Simulation summary

BaK2PaTe4 in P2/m by r2SCAN+rVV10 => unit-cell volume 316.8 Å³, number of atoms in the cell 8
GeTa in F-43m by WC => unit-cell volume (Z = 4) 194.4 Å³
PdS2 in Pnnm by DFT-PBEsol => unit-cell volume (6 atoms) 102.8 Å³, volume per atom 17.14 Å³
AgAu3 in Pmm2 by DFT-HSE06 => unit-cell volume (4 atoms) 70.34 Å³, volume per atom 17.58 Å³
Ni6CuCo in P4/mmm by MACE-MPA-0 (machine-learned potential) => unit-cell volume 88.36 Å³, number of formula units Z 1
IrLiSiZr in F-43m by DFT-HSE06 => unit-cell volume 233.8 Å³, number of formula units Z 4, volume per atom 14.61 Å³
AuBaCu2 in R-3m by DFT-r2SCAN => unit-cell volume (hexagonal axes) 277.2 Å³, number of formula units Z 3, volume per atom 23.10 Å³
Hf5CrSb2 in I4/mcm by DFT-r2SCAN => unit-cell volume 666.6 Å³, number of formula units Z 4
O5PSb in C2/c by r2SCAN+rVV10 => unit-cell volume (Z = 4) 344.4 Å³
Li2Si5O11 in C2 by DFT-r2SCAN => unit-cell volume 978.5 Å³, number of formula units Z 4
LaO6ScY2 in R3 by MACE-MPA-0 (machine-learned potential) => unit-cell volume (hexagonal axes, 30 atoms) 438.5 Å³, volume per atom 14.62 Å³
Al3AsIn2Sb4 in Imm2 by PBE+D3 => unit-cell volume 613.4 Å³, number of formula units Z 2